Computed values

With DFT-r2SCAN, we obtain for Sr$_2$SnO$_4$ (Pbam) a total magnetic moment of 0.00 μB per formula unit.
With DFT-r2SCAN, we obtain for Ni$_3$Al$_2$O$_8$ (C2/m) a total magnetic moment of 2.00 μB per formula unit.
With DFT-r2SCAN, we obtain for RbC$_9$ (P6$_3$/mmc) a total magnetic moment of 0.00 μB per formula unit.
Calculations on MnNi$_2$Al$_5$ (I4/mmm) with DFT-PBEsol yield a total spin moment of 2.30 μB per formula unit.
Calculations on Rb$_2$La$_2$ZnTe$_5$ (C2/m) with r2SCAN+rVV10 yield a net magnetic moment of 0.00 μB/formula unit.
Calculations on FeCo$_2$Si$_2$ (C2/m) with DFT-r2SCAN yield a total spin moment of 4.0 μB per formula unit.
With DFT-HSE06, we obtain for VAl$_5$ (P6$_3$22) (remark: other calculations of this phase find no net moment) a magnetic moment of 1.02 μB per formula unit.
With DFT-r2SCAN, we obtain for NpAsS (P4/nmm) (remark: another spin order may be lower) a total spin moment of 3.79 μB per formula unit.
Calculations on RbLaHf2O6 (Amm2) with HSEsol yield a total magnetic moment per formula unit of 0.00 μB.
With DFT-HSE06, we obtain for Ca2GaSbN4 (Pmn21) a net magnetic moment of 0.00 μB/formula unit.
With r2SCAN+rVV10, we obtain for TlAg$_4$VO$_4$ (F$\bar{4}$3m) a total magnetic moment of 0.00 μB/formula unit.
Calculations on Li$_4$BaS$_3$ (I$\bar{4}$2m) with r2SCANh yield a total magnetic moment per formula unit of 0.00 μB.
With DFT-r2SCAN, we obtain for Y2MnH6 (yttrium manganese hydride) (Fm-3m) a net moment of 0.64 μB/formula unit.
Calculations on VS$_3$ (P2$_1$/m) with r2SCAN+D4 yield a total magnetic moment per formula unit of 0.00 μB.
With PBE+U, we obtain for Li$_2$Mn$_6$HgO$_{12}$ (P$\bar{3}$) (remark: another spin order may be lower) a net magnetic moment per f.u. of 21.27 μ_B.
With r2SCAN+rVV10, we obtain for CsBrCl$_2$ (R$\bar{3}$m) a total spin moment per formula unit of 0.00 μB.
Calculations on Fe2VO4F2 (P21) with r2SCAN+U yield a total spin moment of 1.00 μB/formula unit.
Calculations on CuCoO$_2$(OH)$_2$ (Pmc2$_1$) with r2SCAN+rVV10 (remark: the magnetic order is undecided) yield a magnetic moment of 2.0 μB/formula unit.
Calculations on GeH$_3$AsO$_6$ (P6$_3$) with DFT-r2SCAN yield a total spin moment of 0.00 μB per formula unit.
Calculations on BaAl$_2$Ge$_2$ (I4/mmm) with DFT-r2SCAN yield a net magnetic moment per f.u. of 0.00 μ_B.
With DFT-r2SCAN, we obtain for Ni$_{12}$GaB$_5$ (Immm) a net magnetic moment per f.u. of 0.00 μ_B.
With rev-vdW-DF2, we obtain for LiCa3OsO6 (R-3c) (remark: in its own antiferromagnetic order) a total magnetic moment of 0.00 μB per formula unit.
With r2SCAN+rVV10, we obtain for HfMo6S14I4Br2Cl6 (C2/m) a total magnetic moment of 0.00 μB per formula unit.
Calculations on Ti2RhCu2Ge2Si2 (P4/mmm) with DFT-r2SCAN yield a total magnetic moment of 0.00 μB per formula unit.